Computed values

With r2SCAN, we obtain for Ba3Nb2O7 (space group I4/mmm) a plasma energy of 3.3 eV, a root mean square Fermi speed of 0.53 ×10⁶ m/s, a coupling weighted logarithmic mean phonon energy of 32 meV, a coupling weighted root mean square phonon energy of 43 meV, a lambda times mean square phonon energy of 380 meV² and a phonon energy below which half of lambda lies of 41 meV.
Calculations on Zr5Sn3B (space group P63/mcm) with PBEsol + spin-orbit coupling yield a plasma energy of 2.6 eV, a root mean square Fermi speed of 0.29 ×10⁶ m/s, a states of both spins at Fermi level of 0.61 per eV per atom, an electron phonon coupling lambda of 0.37, a transport electron phonon coupling of 0.38 and a phonon energy below which half of the transport coupling lies of 16 meV.
With r2SCAN, we obtain for YMgAg (space group P-62m, No. 189) a plasma energy of 3.8 eV, a root mean square Fermi speed of 0.40 ×10⁶ m/s, a states of both spins at Fermi level of 0.81 per eV per atom, an electron phonon coupling lambda of 0.41, a transport electron phonon coupling of 0.44 and a phonon energy below which half of the transport coupling lies of 12 meV.
Calculations on V3GaC (space group Cmcm, No. 63) with r2SCAN yield a plasma energy (a) of 2.9 eV, a plasma energy (b) of 2.2 eV and a plasma energy (c) of 3.0 eV.
With r2SCAN, we obtain for Y3Ir2In3 (space group P-62m, No. 189) a plasma energy of 3.9 eV, a root mean square Fermi speed of 0.48 ×10⁶ m/s, a coupling weighted logarithmic mean phonon energy of 8.4 meV, a coupling weighted root mean square phonon energy of 11 meV, a lambda times mean square phonon energy of 79 meV² and a phonon energy below which half of lambda lies of 9.0 meV.
With PBEsol + spin-orbit coupling, we obtain for Y4Rh7Sn6 (space group Im-3m) a plasma energy of 2.8 eV, a root mean square Fermi speed of 0.32 ×10⁶ m/s, a states of both spins at Fermi level of 0.55 per eV per atom, an electron phonon coupling lambda of 0.33, a transport electron phonon coupling of 0.33 and a phonon energy below which half of the transport coupling lies of 14 meV.
Calculations on A15 V3Co with r2SCAN yield a plasma energy of 3.5 eV, a root mean square Fermi speed of 0.35 ×10⁶ m/s, a states of both spins at Fermi level of 0.49 per eV per atom, an electron phonon coupling lambda of 0.27, a transport electron phonon coupling of 0.27 and a phonon energy below which half of the transport coupling lies of 26 meV.
Calculations on GdOs2B2 (space group Fddd, No. 70) with PBEsol yield a plasma energy (carriers by spin, majority) of 1.9 eV, a states at Fermi level (carriers by spin, majority) of 0.17 per eV per atom, an electron phonon coupling lambda (carriers by spin, majority) of 0.66, a transport electron phonon coupling (carriers by spin, majority) of 0.64, a plasma energy (carriers by spin, minority) of 2.1 eV and a states at Fermi level (carriers by spin, minority) of 0.13 per eV per atom.
With r2SCAN, we obtain for HfZr4C5 (space group I4/mmm) a plasma energy of 3.2 eV, a root mean square Fermi speed of 0.62 ×10⁶ m/s, a states of both spins at Fermi level of 0.13 per eV per atom, an electron phonon coupling lambda of 0.20, a transport electron phonon coupling of 0.22 and a phonon energy below which half of the transport coupling lies of 55 meV.
With r2SCAN, we obtain for Pd2Sn (space group Pnma, No. 62) a plasma energy of 5.0 eV, a root mean square Fermi speed of 0.66 ×10⁶ m/s, a states of both spins at Fermi level of 0.36 per eV per atom, an electron phonon coupling lambda of 0.37, a transport electron phonon coupling of 0.40 and a phonon energy below which half of the transport coupling lies of 8.9 meV.
With PBEsol + spin-orbit coupling, we obtain for ZrPtAl (space group P-62m) a plasma energy of 2.8 eV, a root mean square Fermi speed of 0.29 ×10⁶ m/s, a states of both spins at Fermi level of 0.64 per eV per atom, an electron phonon coupling lambda of 0.62, a transport electron phonon coupling of 0.66 and a phonon energy below which half of the transport coupling lies of 12 meV.
With r2SCAN, we obtain for IrAl4Ge (space group I4_1/amd, No. 141) a plasma energy (a) of 5.0 eV and a plasma energy (c) of 5.0 eV.